First-principles data

At the r²SCAN level, trigonal NiS2 [P-3m1] shows a calculated minimum direct band gap of 0.60 eV.
According to HSE, orthorhombic Sr2PbO3 [Immm] has a calculated minimum direct band gap of 3.11 eV.
At the r²SCAN+rVV10 level, orthorhombic TlBa2BiS4 [Cmmm] shows a ρ of 5.69 g/cm^3, a signed distance to the hull of all other phases (positive above) of 7 meV atom⁻¹ and a cohesion energy of 4.18 eV atom⁻¹.
According to GGA-PBEsol, trigonal SiGe [P-3m1] (+2.4% uniaxial strain along [0001]) has an atomic volume of 22 Å^3/atom.
At the PET-MAD-S 1.6 (machine-learned potential) level, tetragonal MgZn2As2P4 [P-42m] shows an atomic volume of 21 Å^3/atom.
According to r²SCAN, rhombohedral LiNiFe4O8 [R3m] has a formation energy per atom of -1.6 eV atom⁻¹.
At the r²SCAN level, AgMg2InTe4 [Pc] shows a ρ of 4.77 g/cm^3, a signed distance to the hull of all other phases (positive above) of 13 meV atom⁻¹ and a cohesion energy of 2.93 eV atom⁻¹.
At the r²SCAN level, tetragonal La2ZnO4 [I4/mmm] shows a ρ of 6.60 g/cm^3, a signed distance to the hull of all other phases (positive above) of 69 meV atom⁻¹ and a cohesion energy of 5.99 eV atom⁻¹.
According to GFN1-xTB (tight binding), fluorite-type CoSi2 [Fm-3m] (-1% uniaxial strain along [110]) has a strain energy per atom of 0.537 meV atom⁻¹ and a uniaxial stress σ (positive in tension) of -1.205 GPa.
According to r²SCAN, triclinic WMo2Te2O15 [P1] (no spin) has a ρ of 5.89 g/cm^3 and a cohesion energy of 4.93 eV atom⁻¹.
At the optB86b-vdW level, tetragonal Ta2Te [P4/nmm] shows a net spin moment of 0.0 μB/atom.
At the HSE level, orthorhombic K2NaScP2 [Ibam] shows a calculated E_g of 2.1 eV.